| Formula | Space group | Functional | Result |
|---|---|---|---|
| triclinic C11H16ClN3O6S2 | P-1, #2 | r²SCAN with spin–orbit coupling | valence spin splitting 0.00 meV; valence spin splitting coefficient α 0.00 eV Å; conduction spin splitting 0.00 meV; conduction spin splitting coefficient α 0.00 eV Å |
| triclinic NaInGe2Cl8 | P-1, #2 | r²SCAN with spin–orbit coupling | valence spin splitting 0.00 meV; valence spin splitting coefficient α 0.00 eV Å; conduction spin splitting 0.00 meV; conduction spin splitting coefficient α 0.00 eV Å |
| tetragonal CaCuTeF | P4/nmm, #129 | r²SCAN with spin–orbit coupling | valence spin splitting 0.00 meV; valence spin splitting coefficient α 0.00 eV Å; conduction spin splitting 0.00 meV; conduction spin splitting coefficient α 0.00 eV Å |
| monoclinic Ba2CaSnTe4 | P2/m, #10 | r²SCAN with spin–orbit coupling | valence spin splitting 0.00 meV; valence spin splitting coefficient α 0.00 eV Å; conduction spin splitting 0.00 meV; conduction spin splitting coefficient α 0.00 eV Å |
| TlPaCl6 | R-3 | r²SCAN with spin–orbit coupling | valence spin splitting 0.00 meV; valence spin splitting coefficient α 0.00 eV Å; conduction spin splitting 0.00 meV; conduction spin splitting coefficient α 0.00 eV Å |
| zinc silicate phase IV | - | r²SCAN with spin–orbit coupling | valence spin splitting 0.00 meV; valence spin splitting coefficient α 0.00 eV Å; conduction spin splitting 0.00 meV; conduction spin splitting coefficient α 0.00 eV Å |
| orthorhombic La3BiTe6 | Cmc21, #36 | r²SCAN with spin–orbit coupling | valence spin splitting 0.00 meV; valence spin splitting coefficient α 0.08 eV Å; conduction spin splitting 37 meV; conduction spin splitting coefficient α 0.54 eV Å |
| Rb2AgSc3F12 | R-3m | r²SCAN with spin–orbit coupling | valence spin splitting 0.00 meV; valence spin splitting coefficient α 0.00 eV Å; conduction spin splitting 0.00 meV; conduction spin splitting coefficient α 0.00 eV Å |
| monoclinic KGa3Cl8 | C2/m, #12 | r²SCAN with spin–orbit coupling | valence spin splitting 0.00 meV; valence spin splitting coefficient α 0.00 eV Å; conduction spin splitting 0.00 meV; conduction spin splitting coefficient α 0.00 eV Å |
| clinopyroxene CaZnGe2O6 | C2/c, #15 | r²SCAN with spin–orbit coupling | valence spin splitting 0.00 meV; valence spin splitting coefficient α 0.00 eV Å; conduction spin splitting 0.00 meV; conduction spin splitting coefficient α 0.00 eV Å |
| monoclinic C4H10N2O10Zn | C2/c, #15 | r²SCAN with spin–orbit coupling | valence spin splitting 0.00 meV; valence spin splitting coefficient α 0.00 eV Å; conduction spin splitting 0.00 meV; conduction spin splitting coefficient α 0.00 eV Å |
| tetragonal Cs3PdBr5 | P4/mbm, #127 | r²SCAN with spin–orbit coupling | valence spin splitting 0.00 meV; valence spin splitting coefficient α 0.00 eV Å; conduction spin splitting 0.00 meV; conduction spin splitting coefficient α 0.00 eV Å |
| triclinic YPdF5 | P-1, #2 | r²SCAN with spin–orbit coupling | valence spin splitting 0.00 meV; valence spin splitting coefficient α 0.00 eV Å; conduction spin splitting 0.00 meV; conduction spin splitting coefficient α 0.00 eV Å |
| tetragonal Sr2PtTiO6 | I4/m, #87 | r²SCAN with spin–orbit coupling | valence spin splitting 0.00 meV; valence spin splitting coefficient α 0.00 eV Å; conduction spin splitting 0.00 meV; conduction spin splitting coefficient α 0.00 eV Å |
| monoclinic Rb6Au2H3Br | C2/m, #12 | r²SCAN with spin–orbit coupling | valence spin splitting 0.00 meV; valence spin splitting coefficient α 0.00 eV Å; conduction spin splitting 0.00 meV; conduction spin splitting coefficient α 0.00 eV Å |
| GeBr2 | P21/c | r²SCAN with spin–orbit coupling | valence spin splitting 0.00 meV; valence spin splitting coefficient α 0.00 eV Å; conduction spin splitting 0.00 meV; conduction spin splitting coefficient α 0.00 eV Å |
| P2O3 | P21/c | r²SCAN with spin–orbit coupling | valence spin splitting 0.00 meV; valence spin splitting coefficient α 0.00 eV Å; conduction spin splitting 0.00 meV; conduction spin splitting coefficient α 0.00 eV Å |
| rhombohedral KBe2(BO3)F2 (potassium beryllium fluoroborate) | R32, #155 | r²SCAN with spin–orbit coupling | valence spin splitting 13 meV; conduction spin splitting 0.00 meV |
| Sn2GeS4 | P21/c | r²SCAN with spin–orbit coupling | valence spin splitting 0.00 meV; valence spin splitting coefficient α 0.00 eV Å; conduction spin splitting 0.00 meV; conduction spin splitting coefficient α 0.00 eV Å |
| rhombohedral CsAsP2O8 | R-3, #148 | r²SCAN with spin–orbit coupling | valence spin splitting 0.00 meV; valence spin splitting coefficient α 0.00 eV Å; conduction spin splitting 0.00 meV; conduction spin splitting coefficient α 0.00 eV Å |
| Ca3HgF8 | Pm-3m | r²SCAN with spin–orbit coupling | valence spin splitting 0.00 meV; valence spin splitting coefficient α 0.00 eV Å; conduction spin splitting 0.00 meV; conduction spin splitting coefficient α 0.00 eV Å |
| orthorhombic CuInHfSe2S | Cmcm, #63 | r²SCAN with spin–orbit coupling | valence spin splitting 0.00 meV; valence spin splitting coefficient α 0.00 eV Å; conduction spin splitting 0.00 meV; conduction spin splitting coefficient α 0.00 eV Å |
| Rb2Te3 | Pnma | r²SCAN with spin–orbit coupling | valence spin splitting 0.00 meV; valence spin splitting coefficient α 0.00 eV Å; conduction spin splitting 0.00 meV; conduction spin splitting coefficient α 0.00 eV Å |
| monoclinic Sr2Ti3O8 | C2/m, #12 | r²SCAN with spin–orbit coupling | valence spin splitting 0.00 meV; valence spin splitting coefficient α 0.00 eV Å; conduction spin splitting 0.00 meV; conduction spin splitting coefficient α 0.00 eV Å |
| monoclinic C7H4OCl2 | P21, #4 | r²SCAN with spin–orbit coupling | valence spin splitting 0.00 meV; conduction spin splitting 0.00 meV |
| C30H20Cl2 | P-1 | r²SCAN with spin–orbit coupling | valence spin splitting 0.00 meV; valence spin splitting coefficient α 0.00 eV Å; conduction spin splitting 0.00 meV; conduction spin splitting coefficient α 0.00 eV Å |
| Rb2LiSb | Cmcm | r²SCAN with spin–orbit coupling | valence spin splitting 0.00 meV; valence spin splitting coefficient α 0.00 eV Å; conduction spin splitting 0.00 meV; conduction spin splitting coefficient α 0.00 eV Å |
| monoclinic H2TeO4 (metatelluric acid) | P21/c, #14 | r²SCAN with spin–orbit coupling | valence spin splitting 0.00 meV; valence spin splitting coefficient α 0.00 eV Å; conduction spin splitting 0.00 meV; conduction spin splitting coefficient α 0.00 eV Å |
| rhombohedral TlAg2SbCl6 | R-3, #148 | r²SCAN with spin–orbit coupling | valence spin splitting 0.00 meV; valence spin splitting coefficient α 0.00 eV Å; conduction spin splitting 0.00 meV; conduction spin splitting coefficient α 0.00 eV Å |
| monoclinic Ca2AlVO6 | P21/c, #14 | r²SCAN with spin–orbit coupling | valence spin splitting 0.00 meV; valence spin splitting coefficient α 0.00 eV Å; conduction spin splitting 0.00 meV; conduction spin splitting coefficient α 0.00 eV Å |
| monoclinic C2H3Cl3 (trichloroethane) | P21/c, #14 | r²SCAN with spin–orbit coupling | valence spin splitting 0.00 meV; valence spin splitting coefficient α 0.00 eV Å; conduction spin splitting 0.00 meV; conduction spin splitting coefficient α 0.00 eV Å |
| monoclinic C12H10Cl2Cu2N2 | P21/c, #14 | r²SCAN with spin–orbit coupling | valence spin splitting 0.00 meV; valence spin splitting coefficient α 0.00 eV Å; conduction spin splitting 0.00 meV; conduction spin splitting coefficient α 0.00 eV Å |